r2SCAN+rVV10 with HSE06 band edges run on CdBr2/HfSe3 bilayer (remark: this method failed a lab check: barrier for holes) finished: valence band offset of HfSe3 with respect to CdBr2 = 2.23 eV
HSE06 run on Sr2MnO3 [Immm], +0.5% uniaxial strain along [010] finished: cell volume per atom = 14.8 Å³/atom
r2SCAN+rVV10 run on Ba2NSbSr [#123] finished: σ_abs/V for a small spherical nanoparticle in water at λ = 400–700 nm = 8.9 μm²/μm³, σ_abs/V for a small spherical nanoparticle in water at λ = 700–1350 nm = 2.2 μm²/μm³
r2SCAN+rVV10 run on Nb4AlC3 (0001) (P63/mmc)/Al2O3 (0001) (R-3c) interface (remark: this method failed a lab check: work of separation) finished: work of separation per unit area = 1.57 J m⁻²